When Ba2YF7 [P21/c, #14] is calculated with r²SCAN, the cv at 298 K is 0.452 kJ/(kg K).
We ran HSE on a (100)-oriented MgGaNO surface [Pca21, #29] (11.2 Å thick film) and found that its average distance from each atom to its closest neighbor is 1.897 Å, its extent of the slab's atomic coordinates along the surface normal is 9.462 Å and its shortest nearest-neighbor distance is 1.789 Å.
We ran r2SCAN+rVV10 on 2H-molybdenum diselenide [P63/mmc, #194] and found that its lattice vibrational free energy at 50 K is 38 meV atom⁻¹, its lattice vibrational free energy at 100 K is 35 meV atom⁻¹, its lattice vibrational free energy at 200 K is 20 meV atom⁻¹, its lattice vibrational free energy at 298 K is -5 meV atom⁻¹, its lattice vibrational free energy at 600 K is -123 meV atom⁻¹ and its lattice vibrational free energy at 1000 K is -340 meV atom⁻¹.
When CaVSi2O6 [C2/c] (at 300 K) is calculated with r2SCAN+U, the lattice thermal conductivity (kL) is 8.0 W/m·K, the kL (no isotope scattering) is 8.1 W/m·K, the κ_lat (grain size 100 nm) is 5.8 W/m·K, the thermal diffusivity α (lattice only) is 3.3 mm²/s, the CV is 2.46 MJ/(m³ K) and the heat-capacity-weighted anharmonic phonon linewidth as a percentage of frequency is 1.2.
We ran r2SCAN+rVV10 on CuP4S3I [Cmce] and found that its magnitude of the I quadrupole coupling constant is 365 MHz and its I NQR frequency ν_NQR (highest line) is 97.3 MHz.
We ran harmonic phonons (r2SCAN, with PBEsol+U's Born charges) on Mn3O2F4 [P42/mnm, #136] and found that its r2SCAN frequency of the lowest optical mode at Γ (negative values denote imaginary frequencies) is 70 cm-1, its maximum Γ-point phonon frequency ω_max (r²SCAN, no non-analytic term correction) is 679 cm-1, its lowest cell-doubling phonon frequency (r2SCAN, negative if imaginary) is 56 cm-1, its largest-magnitude imaginary frequency in the r2SCAN phonon spectrum (shown as negative, 0 if none) is 0 cm-1, its maximum phonon frequency (r2SCAN) is 689 cm-1 and its mean phonon wavenumber at the r²SCAN level is 307 cm-1.
When ScAgSe2 [P-3m1] (+0.75% biaxial strain in the (10-10) plane) is calculated with AM05, the orientationally averaged effective hole mass (harmonic average) is 0.258 mₑ, the strain-induced change in total energy is 0.807 meV atom⁻¹ and the ⟨σ∥⟩ (tension positive) is 0.815 GPa.
When C hopping between interstitial positions in zircon-type ZrSiO4 (q = -2) is calculated with HSE, the migration barrier along [1 0 0] is 1.77 eV.
We ran r²SCAN on Ca2Ir2Zn3 [C2/m, #12] and found that its hyperbolic bandwidth is 0.00 eV and its average interband dielectric loss factor ε″ over the 800–2500 nm band is 39.
We ran EAM (force field) on FeCo2Pt5 [Cmmm] and found that its lowest zone-center optical phonon frequency (negative if imaginary) is 61.43 cm-1.
When K2PdHgH6 [Fm-3m] is calculated with HSE, the computed minimum vertical gap between the valence and conduction bands is 1.58 eV, the computed fundamental gap including spin–orbit effects is 1.34 eV and the computed smallest direct gap including spin–orbit coupling (SOC) is 1.34 eV.
We ran r²SCAN on BaTb2O4 [Pnma, #62] and found that its high-frequency dielectric constant is 4.07, its ε_ion is 14.7, its optical index n is 2.02, its birefringence Δn is 0.034, its below-gap reflectance is 0.114 and its electronic contribution to the polarizability is 13.3 Å³ per formula unit.
We ran r2SCAN+rVV10 with HSE06 band edges on a P vacancy (V(P)) in Nb2PS10 [P21212, #18] (remark: further charges may be stable) and found that its (−/0) defect level above the top of the valence band is 1.12 eV and its (−/0) defect level below the bottom of the conduction band is 1.24 eV.
We ran r²SCAN on lawsonite (CaAl2Si2O7(OH)2·H2O) [Cmcm, #63] and found that its minimum H–O interatomic distance is 0.97 Å, its minimum Si–O interatomic distance is 1.62 Å, its minimum Al–O interatomic distance is 1.87 Å and its minimum Ca–O interatomic distance is 2.38 Å.
We ran HSE on Li59AuNb12O60 [P2/m] and found that its computed band gap Eg is 3.3 eV.
When Ce2CuBr8 [P1, #1] is calculated with r2SCAN+rVV10, the net magnetic moment μ is 0.1 μB per atom.
When ZnGaAl [I4mm, #107] is calculated with r²SCAN, the hyperbolic bandwidth is 0.00 eV and the average interband dielectric loss factor ε″ over the 800–2500 nm band is 52.
When interstitial Cl in Sr2(CN2)Cl2 [C2/m] is calculated with r2SCAN with HSE06 band edges (remark: further charges may be stable), the 300 K emission peak width (FWHM) for capture of a CBM electron by the 0 charge state is 0.58 eV.
We ran r2SCAN+rVV10 on P63/mmc MoS2(0001) on P63/mmc InGaO3(0001) and found that its separation work is 0.297 J/m^2, its shortest nearest-neighbour distance across the interface is 3.13 Å and its potential step due to the interface dipole is -0.248 eV.
We ran r²SCAN on Sr2Pt4In3Bi [P-4m2] and found that its electron occupation of the 6s subshell per bismuth atom is 1.7, its mean energy of the filled bismuth 6s states measured from the Fermi level is -11.39 eV, its electron occupation of the 6p subshell per bismuth atom is 3.4 and its mean energy of the filled bismuth 6p states measured from the Fermi level is -3.56 eV.
We ran r²SCAN on YSc2Ni4Si4 [Immm, #71] (remark: metallic, and in good metals electrons carry most of the heat) and found that its bulk-to-shear modulus ratio is 1.44, its speed of sound (longitudinal) is 7.17 km s⁻¹, its shear wave velocity is 4.30 km s⁻¹, its average sound speed v_avg is 4.76 km s⁻¹, its Debye temperature is 580 K and its lower limit of lattice thermal conductivity is 1.5 W/m·K.
When a P4/nmm PrSF(001)/F-43m BAs(110) stack is calculated with r2SCAN+rVV10, the separation work is 0.454 J/m^2, the shortest nearest-neighbour distance across the interface is 1.95 Å and the potential step due to the interface dipole is -0.728 eV.
We ran r2SCAN+rVV10 on a F-43m YNiBi(110)/F-43m TiPtSn(110) stack and found that its separation work is 3.42 J/m^2, its shortest nearest-neighbour distance across the interface is 2.48 Å and its potential step due to the interface dipole is -0.93 eV.
We ran HSE on GaSiO3 [P-31m] and found that its mean atomic volume is 11 Å^3/atom.